First-principles data

In2Ru2Y5 (Cmce, #64) by DFT-r2SCAN => states at the Fermi level 0.68 per eV per atom